Calculated properties

compound; symmetry; functional; result
tetragonal Sc2HfRh3; No. 123; DFT-r2SCAN; "principal EFG component Vzz at the Sc site -0.06 ×10²¹ V/m²; ηQ(Sc) 0.00; unsigned quadrupole coupling constant (QCC) of Sc 0.339 MHz; highest Sc NQR frequency 0.073 MHz; principal EFG component Vzz at the Hf site 2.60 ×10²¹ V/m²; ηQ(Hf) 0.00"
tetragonal Rb3MnH5; No. 140; DFT-r2SCAN; "principal EFG component Vzz at the Mn site -1.70 ×10²¹ V/m²; ηQ(Mn) 0.00; unsigned quadrupole coupling constant (QCC) of Mn 13.6 MHz; highest Mn NQR frequency 4.08 MHz"
beta-CeZnPO; -; DFT-r2SCAN; "principal EFG component Vzz at the Zn site 2.40 ×10²¹ V/m²; ηQ(Zn) 0.00; unsigned quadrupole coupling constant (QCC) of Zn 7.07 MHz; highest Zn NQR frequency 2.12 MHz; principal EFG component Vzz at the P site -0.46 ×10²¹ V/m²; ηQ(P) 0.00"
Ba2CdNpS5; Cmc21; r2SCAN+rVV10; "principal EFG component Vzz at the Cd site 16.2 ×10²¹ V/m²; ηQ(Cd) 0.50"
hexagonal SrCaSn6; No. 187; DFT-r2SCAN; "principal EFG component Vzz at the Sr site 2.57 ×10²¹ V/m²; ηQ(Sr) 0.00; unsigned quadrupole coupling constant (QCC) of Sr 18.9 MHz; highest Sr NQR frequency 3.16 MHz; principal EFG component Vzz at the Ca site 0.83 ×10²¹ V/m²; ηQ(Ca) 0.00"
rhombohedral CrP2S6; No. 146; r2SCAN+rVV10; "principal EFG component Vzz at the Cr site -1.25 ×10²¹ V/m²; ηQ(Cr) 0.00; unsigned quadrupole coupling constant (QCC) of Cr 4.55 MHz; highest Cr NQR frequency 2.28 MHz"
Li2CrPoO6; R3; DFT-r2SCAN; "principal EFG component Vzz at the Cr site 4.42 ×10²¹ V/m²; ηQ(Cr) 0.00; unsigned quadrupole coupling constant (QCC) of Cr 16.0 MHz; highest Cr NQR frequency 8.01 MHz; principal EFG component Vzz at the Po site -32.7 ×10²¹ V/m²; ηQ(Po) 0.00"
orthorhombic La6ZnIn5; No. 65; DFT-r2SCAN; "principal EFG component Vzz at the Zn site 0.55 ×10²¹ V/m²; ηQ(Zn) 0.24; unsigned quadrupole coupling constant (QCC) of Zn 1.61 MHz; highest Zn NQR frequency 0.478 MHz"